Calculated properties

Q: What does DFT (PBE) give for Na3As-type lithium phosphide?
A: The effective mass of electrons is 0.30 m_0.

Q: What does rSCAN give for HfPtSi [F-43m]?
A: The effective mass of electrons is 1.05 m_0.